First-principles data

r²SCAN+rVV10 gives tritin tetroxide (Sn3O4) [P2_1/c, #14] an electron effective mass of 0.57 m_e.
r²SCAN gives LiCuRhF6 (lithium copper rhodium fluoride) [C2/c, #15] an electron effective mass of 48.00 m_e.
r²SCAN predicts that HP3-silicon disulfide has an electron effective mass of 0.53 m_e.
GGA-PBEsol gives LiZnCdGaSe4 [I-4] (+0.75% biaxial strain in the (110) plane) an electron effective mass of 0.14 m_e.
r²SCAN+U+rVV10 predicts that CrSn3Br2Cl6 [C2/m, #12] has an electron effective mass of 1.60 m_e.
r²SCAN+U gives ZrVSi2O7 [C2] an electron effective mass of 3.50 m_e.
TASK gives CaTlInPbCl6 [R3, #146] (remark: doubtful) an electron effective mass of 1.98 m_e.
r²SCAN+SOC gives LaYCu2Hf4N8 [Amm2, #38] an electron effective mass of 0.61 m_e.
r²SCAN+D3(BJ) gives Cu2TeI6 [R-3, #148] (remark: doubtful) an electron effective mass of 0.49 m_e.
r²SCAN gives K3GaH6 [Cmc21] an electron effective mass of 0.98 m_e.
HSE gives RbBrF [I4/mmm, #139] (on the lattice of RbClF) an electron effective mass of 1.09 m_e.
r²SCAN predicts that La2MgNbO6 (lanthanum magnesium niobium oxide) [R-3, #148] has an electron effective mass of 15.00 m_e.